Calculated properties

CSi₄ [C2/m, No. 12] by GFN1-xTB (tight binding) => volume of the unit cell (20 atoms) 341.5 Å³
AgCO₃ [Cmcm, No. 63] by DFT (r2SCAN) => volume of the unit cell (Z = 4) 238.6 Å³
CsKTeF₆ [P312, No. 149] by PBEsol+D3(BJ) => volume of the unit cell 202.3 Å³, number of formula units Z 1
MgHg₂S₃ [Imm2, No. 44] by DFT (r2SCAN) => volume of the unit cell (12 atoms) 297.8 Å³
Sc₃NbAs₄ [P6₃/mmc, No. 194] by DFT-PBEsol => volume of the unit cell 304.5 Å³, number of atoms in the cell 16
Sr₂Au₄InSi₃ [P4̄m2, No. 115] by DFT (r2SCAN) => volume of the unit cell (Z = 1) 210.7 Å³, volume per atom 21.07 Å³
ordered Ta₀.₇₅Nb₀.₂₅Mo [Im3̄m, No. 229] by DFT (r2SCAN) => volume of the unit cell 266.1 Å³, number of atoms in the cell 16
Mn₃Si [Fm3̄m, No. 225] by optB86b-vdW => volume of the unit cell (16 atoms) 174.4 Å³, volume per atom 10.90 Å³
orthorhombic BaBr₂ by LAK => volume of the unit cell 424.4 Å³, number of atoms in the cell 12
ordered Mg₀.₅Cd₀.₅S [I4̄2d, No. 122] by DFT-PBEsol => volume of the unit cell (16 atoms) 377.1 Å³
NiPt₄ [I4/m, No. 87] by DFT (r2SCAN) => volume of the unit cell (Z = 2) 145.4 Å³, volume per atom 14.54 Å³
NaLiRuO₃ [C2/m, No. 12] by DFT (r2SCAN) => volume of the unit cell (24 atoms) 244.1 Å³, volume per atom 10.17 Å³